compound; symmetry; system; functional; remark; E_vac − E_CBM [eV]
triclinic V₂AgO₆ (100) surface; P-1, No. 2; slab thickness = 10.4 Å; HSE06; doubtful; 6.2
Ag2Cu2TeO6; C2/m; (110) surface, ending in Cu over 2 O, from the bulk band edges; r²SCAN; -; 4.6
tetragonal AgIn₃P₂Te₂ (001) surface; P-4m2, No. 115; top layer a half layer of Ag, then Te, from the bulk band edges; r²SCAN+rVV10; -; 4.5
monoclinic C₁₄H₁₄Cl₂N₄Zn (10-1) surface; P2₁, No. 4; top layer H, then H, from the bulk band edges; r²SCAN+rVV10; -; 1.9
Y2Si2O7; Pnma; (210) surface, ending in O over O and O, from the bulk band edges; r²SCAN; -; 2.1
LiScPdSn; F-43m; (110) surface, 9.1 Å film; HISS+SOC; -; 2.7
cubic SrS (111) surface; Pm-3m, No. 221; top layer a half layer of Sr, then S, from the bulk band edges; HSE06; -; 1.3
CdZn4Se4S; Imm2; (152) surface, ending in CdZn4Se4S over CdZn4Se4S, from the bulk band edges; r²SCAN; -; 4.3